DFT results

| formula | symmetry | functional | remark | result | experimental value |
|---|---|---|---|---|---|
| cesium silver calcium chloride CsAgCaCl₄ | P2₁/m, monoclinic | r2SCAN+rVV10 | - | E_above_hull 77 meV per atom; cohesive energy per atom 3.67 eV atom⁻¹; calculated density 3.44 g/cm^3 | - |
| double perovskite NaBa₂ReO₆ | - | DFT-r2SCAN | - | E_above_hull 0.0 meV per atom; cohesive energy per atom 5.52 eV atom⁻¹; calculated density 6.74 g/cm^3; formation energy with SOC -2.541 eV atom⁻¹ | - |
| K₃Re₂NCl₁₀ | I4/mmm, tetragonal | r2SCAN+rVV10 | - | E_above_hull 2 meV per atom; cohesive energy per atom 3.75 eV atom⁻¹; calculated density 3.45 g/cm^3; formation energy with SOC -1.449 eV atom⁻¹ | - |
| NaSn₄(PO₄)₃ | R3c, rhombohedral | DFT-r2SCAN | - | E_above_hull 0.0 meV per atom; cohesive energy per atom 4.99 eV atom⁻¹; calculated density 3.98 g/cm^3; formation energy with SOC -2.064 eV atom⁻¹ | density = 4.099 g/cm³ (calculated from X-ray cell, X-ray diffraction) |
| intermetallic Ba₂SrIr | Cmmm, orthorhombic | r2SCAN+rVV10 | - | E_above_hull 71 meV per atom; cohesive energy per atom 3.62 eV atom⁻¹; calculated density 4.92 g/cm^3; formation energy with SOC -0.091 eV atom⁻¹ | - |
| strontium indium uranium bromide SrInUBr₆ | P3̄1c, trigonal | r2SCAN+U | - | E_above_hull 37 meV per atom; calculated density 4.25 g/cm^3 | - |
| lithium lead cobalt oxide Li₄PbCoO₆ | C2, monoclinic | r2SCAN+U | - | E_above_hull 30 meV per atom; calculated density 5.65 g/cm^3; formation energy with SOC -1.620 eV atom⁻¹ | - |
| TlSr₂SbO₆ | P2₁/c, monoclinic | DFT-r2SCAN | - | E_above_hull 0.0 meV per atom; cohesive energy per atom 4.66 eV atom⁻¹; calculated density 7.08 g/cm^3; formation energy with SOC -2.116 eV atom⁻¹ | - |
| K₂NbI₂Br₄ | C2/m, monoclinic | r2SCAN+rVV10 | - | E_above_hull 12 meV per atom; cohesive energy per atom 3.28 eV atom⁻¹; calculated density 4.05 g/cm^3; formation energy with SOC -1.337 eV atom⁻¹ | - |
| Pb₄SeBr₆ | Imm2, orthorhombic | r2SCAN+rVV10 | - | E_above_hull 28 meV per atom; cohesive energy per atom 3.14 eV atom⁻¹; calculated density 6.84 g/cm^3; formation energy with SOC -0.862 eV atom⁻¹ | density = 6.84 g/cm³ (orthorhombic, experimental, not from X-rays) |
| Cr(NH3)4ICl2 | C2/m | r2SCAN+U+rVV10 | - | E_above_hull 0.0 meV per atom; calculated density 2.29 g/cm^3; formation energy with SOC -0.659 eV atom⁻¹ | - |
| intermetallic Ba₅In₂ | C2/c, monoclinic | DFT-r2SCAN | - | E_above_hull 35 meV per atom; cohesive energy per atom 2.50 eV atom⁻¹; calculated density 4.47 g/cm^3 | - |
| KMgCl₃·6H₂O | C2/c, monoclinic | DFT-r2SCAN | - | E_above_hull 0.0 meV per atom; cohesive energy per atom 3.58 eV atom⁻¹; calculated density 1.60 g/cm^3 | KMgCl3(H2O)6 (carnallite, Pnna): density = 1.6 g/cm³ |
| RbTb2Ag3Te5 | Cmcm | r2SCAN+rVV10 | 4f levels left out | E_above_hull 0.0 meV per atom; calculated density 6.83 g/cm^3; formation energy with SOC -1.026 eV atom⁻¹ | - |
| cesium rubidium sodium arsenide CsRbNaAs | P3̄m1, trigonal | r2SCAN+rVV10 | - | E_above_hull 0.0 meV per atom; cohesive energy per atom 1.94 eV atom⁻¹; calculated density 3.54 g/cm^3 | - |
| C12H16AgBF4N4O2 | P-4 | r2SCAN+rVV10 | - | E_above_hull 291 meV per atom; cohesive energy per atom 4.67 eV atom⁻¹; calculated density 1.82 g/cm^3 | - |